crystal & symmetry & functional & result \\
\hline
CsNaRuBr6 & C2 & r²SCAN+rVV10 & mean spins with what they induce (Ru) 2 μB \\
cubic ZnS (100)/orthorhombic perovskite BaTiO$_3$ (010) interface & - & r²SCAN+rVV10 & work of separation 1.42 J/m²; shortest distance across 1.96 Å; interface dipole 2.69 eV \\